Calculated properties

At the r²SCAN level, PbHfO3 (Ima2) shows a unit-cell volume (Z = 4) of 303.4 Å³.
At the PET-OMat-S (machine-learned potential) level, Ta2Ni5Pd5 intermetallic (Pmmm) shows a unit-cell volume (12 atoms) of 165.3 Å³.
According to LDA, PdNi (Pm-3m) (remark: doubtful) has a unit-cell volume of 24.36 Å³ and a number of atoms in the cell of 2.
According to PET-OMat-S (machine-learned potential), InGa6Sb4As3 (R3m) has a unit-cell volume (hexagonal axes, 42 atoms) of 1186 Å³.
According to HSE06, Si10GeC (Cm) has a unit-cell volume (Z = 2) of 442.0 Å³.
At the optB88-vdW level, V5Ag intermetallic (Cmmm) shows a unit-cell volume (Z = 2) of 168.1 Å³.
According to PBEsol, the indium gallium germanide InGa2Ge (P4/mmm) has a unit-cell volume (Z = 1) of 79.67 Å³.
At the PBEsol level, the lanthanum manganese aluminum carbide LaMn2Al2C (P4/mmm) shows a unit-cell volume (6 atoms) of 88.25 Å³.
At the SevenNet-l3i5 (machine-learned potential) level, CoPd4In5 intermetallic (P4/mmm) shows a unit-cell volume (Z = 1) of 176.5 Å³.
At the r²SCAN level, Fe5Ga intermetallic (P4/mmm) shows a unit-cell volume (6 atoms) of 72.46 Å³.
At the HSE06 level, cubic BaSi2 shows a unit-cell volume of 303.0 Å³ and a number of atoms in the cell of 12.
According to WC, LuF3 (P-3m1) has a unit-cell volume (Z = 1) of 55.48 Å³.
According to r²SCAN, Ga3Al7 intermetallic (I-4m2) has a unit-cell volume of 330.0 Å³ and a number of formula units Z of 2.
At the optB86b-vdW level, MnPd2Pb intermetallic (Fm-3m) shows a unit-cell volume of 271.5 Å³ and a number of atoms in the cell of 16.
At the PET-OMat-S (machine-learned potential) level, Zn2SSe (R-3m) shows a unit-cell volume (hexagonal axes) of 432.0 Å³ and a number of atoms in the cell of 24.
At the r²SCAN level, Ag2ZnGeS2Se2 (Fmm2) shows a unit-cell volume (32 atoms) of 738.1 Å³.
According to r2SCAN+rVV10, Sb4Te3Se3 (R3m) has a unit-cell volume (hexagonal axes, 30 atoms) of 900.9 Å³ and a volume per atom of 30.03 Å³.
According to PBE, HfTiSi2O8 (I-4m2) has a unit-cell volume (24 atoms) of 252.1 Å³.
At the r²SCAN level, RuNi intermetallic (P4/nmm) shows a unit-cell volume (Z = 2) of 48.32 Å³.
According to revTPSS, the potassium indium selenide KInSe2 (C2/c) has a unit-cell volume (64 atoms) of 2081 Å³.
According to SevenNet-l3i5 (machine-learned potential), VPb2 intermetallic (Fddd) has a unit-cell volume of 1083 Å³ and a number of formula units Z of 16.
According to PET-OMat-S (machine-learned potential), ZrHfCu2 intermetallic (Pmma) has a unit-cell volume (8 atoms) of 138.1 Å³ and a volume per atom of 17.26 Å³.
At the r²SCAN level, ScMnOs (Imma) shows a unit-cell volume (Z = 4) of 195.2 Å³ and a volume per atom of 16.27 Å³.
At the rSCAN level, the barium tin titanium oxide Ba2SnTiO6 (Fm-3m) shows a unit-cell volume (40 atoms) of 535.0 Å³.
At the HSE06 level, Sr2MgAl3 (Cm) shows a unit-cell volume of 322.3 Å³ and a number of formula units Z of 2.
According to r²SCAN, the manganese iridium phosphide Mn3Ir5P (P4/nmm) has a unit-cell volume (18 atoms) of 249.3 Å³ and a volume per atom of 13.85 Å³.
According to r2SCAN+rVV10, Ba2CaCu2Si2 (P-3m1) has a unit-cell volume (7 atoms) of 198.5 Å³.
According to r²SCAN, Y2B3C (Imm2) has a unit-cell volume (12 atoms) of 136.2 Å³.
According to BEEF-vdW, IrIn2 (Fm-3m) has a unit-cell volume of 269.4 Å³, a number of atoms in the cell of 12 and a volume per atom of 22.45 Å³.
According to PBEsol, In3Sb2As (Cmc21) has a unit-cell volume of 777.1 Å³ and a number of atoms in the cell of 24.
At the HSE06 level, ZrMg2Ga intermetallic (I4/mmm) shows a unit-cell volume of 164.7 Å³ and a number of formula units Z of 2.
According to PBEsol, Nb4Mn4Ni4AlGa3 (P-43m) has a unit-cell volume of 206.9 Å³, a number of atoms in the cell of 16 and a volume per atom of 12.93 Å³.